crystal	space group	theory	remark	E_f [eV per atom]
Lu3CuO6	#2	HSE	-	-2.84
Ti4MoCu3	#123	HSE	doubtful	-0.07
KAgHgSe2	#12	r2SCAN+rVV10	-	-0.58
ordered In0.5Al0.5Se	#15	SCAN+rVV10	doubtful: it includes the strain energy of another functional's geometry	-0.76